Computed values

- hexagonal Mo9Se11 [#176]: r²SCAN phonon contribution to the entropy (T = 50 K) 76 J/(mol K), phonon contribution to the entropy (T = 100 K) 230 J/(mol K), phonon contribution to the entropy (T = 200 K) 494 J/(mol K), phonon contribution to the entropy (T = 298 K) 674 J/(mol K), phonon contribution to the entropy (T = 600 K) 1010 J/(mol K), phonon contribution to the entropy (T = 1000 K) 1264 J/(mol K)